DFT results

r²SCAN gives cubic Laves phase NbCr2 (remark: without LO-TO splitting) a maximum zone-center phonon frequency (no LO-TO splitting) of 408 cm-1. r²SCAN predicts that ScIrSi (space group P-62m, No. 189) has a L* (CIELAB colour) of 73, a CIELAB a* (+ red, − green) of 8, a color parameter b* of 5 and a C* (CIELAB color) of 9. optB88-vdW+SOC gives CeGa (space group Cmcm, No. 63) a magnetization M of 0.47 Bohr magnetons per atom. r²SCAN predicts that LaNb2N3 (space group Immm, No. 71) has an average Bader charge of La of 1.68 e, an average Bader charge of Nb of 1.76 e and an average Bader charge of N of -1.73 e. r²SCAN predicts that Li4Ca3Ge2N6 (space group C2/m, No. 12) has an electron band mass of 0.79 mₑ. HSE predicts that ZrVS3Se (space group Pm, No. 6) (ε = +1.5% along [010], all other strain components zero) has a max. atomic spin moment m_s of 1.183 μ_B. r²SCAN gives TiAgZn4 (space group P4/mmm, No. 123) a L* (CIELAB colour) of 79, a CIELAB a* (+ red, − green) of 0.00, a color parameter b* of -3 and a C* (CIELAB color) of 3. r²SCAN+rVV10 predicts that Rb3Rh2Br9 (space group P63/mmc, No. 194) has an in-plane (ab) electron effective mass of 1.4 mₑ and a m_e*[001] of 1.1 mₑ. r²SCAN gives a neutral O vacancy in Dy(SeO3)Cl (space group Pnma) (site 4c at 0.25 0.25 0.82, O-rich) a defect formation energy without geometry optimisation of 3.50 eV and a change in total magnetic moment excluding 4f moments of 0.0 μ_B. r²SCAN gives Li2B2S5 (space group Cmcm, No. 63) an energy above the convex hull of 7 meV per atom, an E_coh of 4.19 eV/atom and a mass per unit volume of 1.82 g/cm³. RPBE gives a (001)-oriented La2Ni2Al surface (space group Immm, No. 71) (remark: on (001), nearest to Ni) a RPBE activation energy for N2 dissociation from the gas phase of 0.70 eV, a DFT-RPBE N2 dissociation barrier relative to the adsorbed molecule of 0.98 eV and a RPBE transition-state energy for N2 dissociation of 0.70 eV. r²SCAN with HSE06 band edges predicts that the O vacancy (VO) in bronze-phase TiO2 (lattice site 4i, frac. coords [0.13, 0, 0.5]) (remark: further charges may be stable) has a full width at half maximum of the emission band at room temperature for hole capture at charge +1 of 0.69 eV. HSE06 with spin–orbit coupling gives electrons in ZrCl (space group R-3m) a thermopower at 600 K for a doping level of 1e+18 cm⁻³ of -33 uV/K, a thermopower at 600 K for a doping level of 1e+19 cm⁻³ of -34 uV/K, a thermopower at 600 K for a doping level of 1e+20 cm⁻³ of -46 uV/K and a thermopower at 600 K for a doping level of 1e+21 cm⁻³ of -93 uV/K. r²SCAN+rVV10 with independent particles and HSE06's gap, at 589 nm gives Mg3Te2I2 (space group P-3m1, No. 164) a birefringence at 589 nm (if below the direct band gap) of 0.056 and a real part of the refractive index at 589 nm (provided the direct gap exceeds the photon energy) of 2.59. r²SCAN+U+rVV10 predicts that NiSnF6·6H2O (space group R-3) has a depth of the other spin channel's band edge below the valence band maximum of 0.18 eV and a spin splitting between the conduction band edges of 0.01 eV. r²SCAN+rVV10 predicts that Cs2CrNp2Se6 (space group C2/m, No. 12) has a volume magnetization μ_0M of 0.32 T. GGA-PBEsol gives the (11-20) surface of ZrV3C4 (space group R-3m) (4.5 Å film) a mean density of states in a window of roughly ±0.2 eV centred on E_F of 0.567 states/eV per atom. r²SCAN+rVV10 gives Sn2PBr (space group R-3m) a formation energy from the elements of -0.25 eV/atom. HSE gives NaAcSbH (space group P-6m2, No. 187) a frequency of the lowest Γ-point optical mode (negative values denote imaginary frequencies) of 69.29 cm-1. r²SCAN predicts that YAu2Si2 (space group P4/nmm, No. 129) has a density of states at the Fermi level of 0.28 per eV per atom. r²SCAN gives Na5Li3Cl8 (space group R-3m, No. 166) an electron effective mass m_n* (density of states) of 0.43 mₑ, an electron effective density of states (Nc) at room temperature of 7.2e+18 cm^-3, an E_CB2 − E_CB1 of 1.30 eV, a hole eff. mass of 2.9 mₑ, a hole density-of-states effective mass of 7.7 mₑ and a hole effective density of states (Nv) at room temperature of 5.4e+20 cm^-3. r²SCAN predicts that Ru2SeS3 (space group P21, No. 4) has a d_NN(S–S) of 2.24 Å, a nearest-neighbour bond length d(Se–S) of 2.30 Å and a nearest-neighbour bond length d(Ru–S) of 2.34 Å. r²SCAN predicts that CaLaPt4Sn2 (space group P-6m2, No. 187) has a density of states at the Fermi level of 0.53 per eV per atom. HSE predicts that Ca-site Tb (TbCa) in β-Ca3Al2N4 (Wyckoff 4e, x = 0, y = 0.1, z = 0.25) (remark: further charges may be stable; 4f levels left out) has a charge-state transition level (+1/0) referenced to the VBM of 3.69 eV and a charge-state transition level (+1/0) under the CBM of 0.06 eV. r²SCAN with HSE06 band edges predicts that interstitial S in HgBeS2 (space group I-42d) has a charge-state transition level (+2/+1) referenced to the VBM of 0.49 eV, a charge-state transition level (+2/+1) under the CBM of 2.01 eV, a charge-state transition level (+1/0) referenced to the VBM of 0.94 eV and a charge-state transition level (+1/0) under the CBM of 1.55 eV. r²SCAN gives SrIrPtAl5 (space group Imm2, No. 44) an average Bader volume of Sr of 19.0 Å3, an average Bader volume of Ir of 40.7 Å3, an average Bader volume of Pt of 39.0 Å3 and an average Bader volume of Al of 10.7 Å3. r²SCAN gives AgAlS2 (space group P3m1, No. 156) (remark: signs depend on the cell's orientation) a second-order nonlinear coefficient d33 of -10.8 pm/V, a second-order nonlinear coefficient d31 of -5.67 pm/V and a second-order nonlinear coefficient d22 of -1.24 pm/V. r²SCAN+rVV10 with HSE06 band edges gives V on Zr's site in Cu2ZrTe3 (space group C2/m) (in the growth that favours it most) (remark: further charges may be stable) a defect formation enthalpy with the Fermi energy at midgap of 0.42 eV. r²SCAN with spin–orbit coupling gives SrY2S4 (space group Cmcm) a Seebeck coefficient α at 900 K without doping of -576 uV/K. r²SCAN+rVV10 shifted to the HSE06 gap predicts that BiInS3 (space group Ama2) has a calculated absorption onset energy minus bandgap of 0.53 eV, a photon energy at which the direct absorption coefficient reaches 10 μm⁻¹ of 2.90 eV, a 589 nm absorption coefficient due to k-conserving transitions of 0.00 per μm and an ideal solar conversion efficiency of a 0.5 micron thick PV cell without phonon-assisted absorption of 11.9 %. GGA-PBEsol gives Nb-site Sc (ScNb) in Ta2NbO6 (space group P42/mnm, No. 136) (1 of 4 replaced) a mean density of states in a window of roughly ±0.4 eV centred on E_F of 0.329 states/eV per atom. r²SCAN predicts that La2AgAu (space group Pmc21, No. 26) has a volume of 28.1 Å³ per atom.